DFT results

We ran r2SCAN+U on K4PaNp3O12 in R-3, rhombohedral and found that its E_f is -3.07 eV atom⁻¹.
We ran BLYP on MgTiPtZn in F-43m, cubic (remark: doubtful: it includes the strain energy of another functional's geometry) and found that its E_f is -0.66 eV atom⁻¹.